DFT results

Compound & Space group & Functional & Result \\
\hline
tetragonal Pd$_{2}$NiPtGe$_{2}$ & #115 & r²SCAN & cell volume V 88.17 Å³; number of formula units Z 1 \\
VBGe2 & R3m & PBEsol & cell volume V (hexagonal axes, Z = 3) 164.3 Å³; volume per atom 13.69 Å³ \\
tetragonal MgCd$_{4}$S$_{5}$ & #82 & PET-OMAD-S+D3(BJ) (machine-learned potential) & cell volume V 471.2 Å³; number of formula units Z 2 \\
cubic Ac$_{2}$AgIn & #225 & r²SCAN+rVV10 & cell volume V (16 atoms) 521.9 Å³ \\
rhombohedral GaAlAs$_{2}$ & #160 & HSE12s & cell volume V (hexagonal axes) 548.9 Å³; number of formula units Z 6 \\
hexagonal Sc$_{3}$Ni$_{2}$Zn$_{3}$ & #189 & r²SCAN & cell volume V 131.7 Å³; number of atoms in the cell 8; volume per atom 16.46 Å³ \\
ZnSe & I4/m & PBEsol & cell volume V (Z = 8) 428.4 Å³; volume per atom 26.77 Å³ \\
monoclinic GaIn$_{3}$O$_{6}$ & #6 & MACE-MPA-0 (machine-learned potential) & cell volume V 129.7 Å³; number of formula units Z 1; volume per atom 12.97 Å³ \\
cubic FrNbN$_{2}$ & #227 & PET-MAD-S 1.6 (machine-learned potential) & cell volume V 716.8 Å³; number of atoms in the cell 32 \\
PtNi2Si & I4/mcm & MACE-MPA-0 (machine-learned potential) & cell volume V 195.6 Å³; number of atoms in the cell 16; volume per atom 12.23 Å³ \\
orthorhombic SrO & #44 & r²SCAN & cell volume V 760.0 Å³; number of atoms in the cell 40 \\
monoclinic ordered Ge$_{0.5}$Sn$_{0.5}$SSe & #8 & HSE06+D3(BJ) & cell volume V (12 atoms) 260.4 Å³; volume per atom 21.70 Å³ \\
orthorhombic Al$_{3}$PAsSb & #44 & PBE & cell volume V (12 atoms) 295.6 Å³ \\
rhombohedral Co$_{2}$CuSn$_{4}$ & #166 & r²SCAN+rVV10 & cell volume V (hexagonal axes, Z = 3) 381.0 Å³ \\
Be2SiON2 & P63mc & r²SCAN & cell volume V (Z = 2) 95.28 Å³; volume per atom 7.940 Å³ \\
CuSnZn2O4 & C2/m & SevenNet-l3i5 (machine-learned potential) & cell volume V (Z = 2) 214.3 Å³ \\
tetragonal Na$_{2}$PdH$_{4}$ & #139 & LDA & cell volume V (Z = 2) 169.0 Å³; volume per atom 12.07 Å³ \\
tetragonal La$_{2}$NbO$_{5}$ & #83 & r²SCAN & cell volume V (64 atoms) 997.1 Å³ \\
trigonal PtSnReS$_{6}$ & #156 & rev-vdW-DF2 & cell volume V (9 atoms) 177.8 Å³; volume per atom 19.76 Å³ \\
trigonal CaAl$_{2}$Ge$_{2}$O$_{8}$ & #147 & r²SCAN & cell volume V (13 atoms) 177.8 Å³ \\
trigonal MoVS$_{2}$Se$_{2}$ & #156 & LDA & cell volume V 106.5 Å³; number of formula units Z 1 \\
WZ AlAs & - & HSE06 & cell volume V (4 atoms) 91.74 Å³ \\
W3CrO12 & Cm & rev-vdW-DF2 & cell volume V 437.2 Å³; number of formula units Z 2 \\
rock-salt SrTe & #225 & PBEsol & cell volume V 289.7 Å³; number of formula units Z 4 \\